First-principles data

r2SCAN+rVV10 and HSE06 gives UO2Br (Cmcm) a frequency of the most intense IR-active phonon of 452 cm⁻¹, an infrared intensity I_IR of the strongest IR-active phonon of 3029 km/mol, a sum of IR intensities of 5856 km/mol and a highest LO frequency of the IR-active modes of 805 cm⁻¹.
r2SCAN+rVV10 and r2SCAN predicts that Cd(OH)Cl (P6₃mc) has a frequency of the most intense IR-active phonon of 725 cm⁻¹, an infrared intensity I_IR of the strongest IR-active phonon of 454 km/mol, a sum of IR intensities of 1328 km/mol and a highest LO frequency of the IR-active modes of 3717 cm⁻¹.
r2SCAN+rVV10 and r2SCAN predicts that Ba₂GeTe₄ (Ama2) has a frequency of the most intense IR-active phonon of 128 cm⁻¹, an infrared intensity I_IR of the strongest IR-active phonon of 167 km/mol, a sum of IR intensities of 904 km/mol and a highest LO frequency of the IR-active modes of 229 cm⁻¹.
r²SCAN predicts that marcasite-type RuTe₂ (Pnnm) has a frequency of the most intense IR-active phonon of 235 cm⁻¹, an infrared intensity I_IR of the strongest IR-active phonon of 357 km/mol, a sum of IR intensities of 1113 km/mol and a highest LO frequency of the IR-active modes of 267 cm⁻¹.
r2SCAN+U and HSE06 gives Ca3MnN3 (P63/m) a frequency of the most intense IR-active phonon of 709 cm⁻¹, an infrared intensity I_IR of the strongest IR-active phonon of 2582 km/mol, a sum of IR intensities of 6140 km/mol and a highest LO frequency of the IR-active modes of 795 cm⁻¹.
r2SCAN+rVV10 and r2SCAN gives Ba2MgS3 (Pnma) a frequency of the most intense IR-active phonon of 307 cm⁻¹, an infrared intensity I_IR of the strongest IR-active phonon of 360 km/mol, a sum of IR intensities of 2223 km/mol and a highest LO frequency of the IR-active modes of 379 cm⁻¹.
r²SCAN predicts that AgScO₂ (P6₃/mmc) has a frequency of the most intense IR-active phonon of 344 cm⁻¹, an infrared intensity I_IR of the strongest IR-active phonon of 2224 km/mol, a sum of IR intensities of 3250 km/mol and a highest LO frequency of the IR-active modes of 689 cm⁻¹.
r2SCAN+rVV10 and r2SCAN gives Ag3NbSe2S2 (Cmm2) a frequency of the most intense IR-active phonon of 385 cm⁻¹, an infrared intensity I_IR of the strongest IR-active phonon of 191 km/mol, a sum of IR intensities of 437 km/mol and a highest LO frequency of the IR-active modes of 396 cm⁻¹.
r²SCAN gives Ba₂In₂O₅ (I4̄2m) a frequency of the most intense IR-active phonon of 557 cm⁻¹, an infrared intensity I_IR of the strongest IR-active phonon of 1216 km/mol, a sum of IR intensities of 5896 km/mol and a highest LO frequency of the IR-active modes of 714 cm⁻¹.
r²SCAN gives CaAg₂S₂ (P3̄m1) a frequency of the most intense IR-active phonon of 201 cm⁻¹, an infrared intensity I_IR of the strongest IR-active phonon of 1011 km/mol, a sum of IR intensities of 1653 km/mol and a highest LO frequency of the IR-active modes of 293 cm⁻¹.
r²SCAN gives MgHfF6 (Fm-3m) a frequency of the most intense IR-active phonon of 528 cm⁻¹, an infrared intensity I_IR of the strongest IR-active phonon of 1651 km/mol, a sum of IR intensities of 2507 km/mol and a highest LO frequency of the IR-active modes of 646 cm⁻¹.
r²SCAN predicts that Nd3NS3 (Pnma) has a frequency of the most intense IR-active phonon of 188 cm⁻¹, an infrared intensity I_IR of the strongest IR-active phonon of 1143 km/mol, a sum of IR intensities of 5978 km/mol and a highest LO frequency of the IR-active modes of 576 cm⁻¹.